With PBEsol, we obtain for orthorhombic CsNO2 (space group Imm2, No. 44) a lowest q = 0 optical phonon frequency ν_opt (minus sign if imaginary) of 41.64 1/cm, an average high-frequency dielectric constant of 2.176 and a long-wavelength refractive index n_∞ averaged over polarisation directions of 1.475.

With PET-OMat-S (machine-learned potential), we obtain for hexagonal CuCo3 (space group P-6m2, No. 187) a lowest q = 0 optical phonon frequency ν_opt (minus sign if imaginary) of 87.92 1/cm.

With r2SCAN, we obtain for trigonal TiLiTe2 (space group P-3m1, No. 164) a lowest q = 0 optical phonon frequency ν_opt (minus sign if imaginary) of 99.41 1/cm.

Calculations on rhombohedral Sn2VS3Se3 (space group R3, No. 146) with r2SCAN+D3(BJ) yield a lowest q = 0 optical phonon frequency ν_opt (minus sign if imaginary) of 57.30 1/cm.

Calculations on Sc6WO12 (space group R-3) (+3.6% shear strain between [1-100] and [0001]) with HSE06 yield a lowest q = 0 optical phonon frequency ν_opt (minus sign if imaginary) of 127.5 1/cm.

Calculations on rhombohedral BaSrBr2 (space group R-3m, No. 166) (on the lattice of SrCaBr2) with LDA yield a lowest q = 0 optical phonon frequency ν_opt (minus sign if imaginary) of -38.33 1/cm.

With HSE06, we obtain for cubic CuPtCaSr (space group F-43m, No. 216) a lowest q = 0 optical phonon frequency ν_opt (minus sign if imaginary) of 54.65 1/cm.

With r2SCAN, we obtain for cubic WV4Zr (space group F-43m, No. 216) a lowest q = 0 optical phonon frequency ν_opt (minus sign if imaginary) of 149.0 1/cm.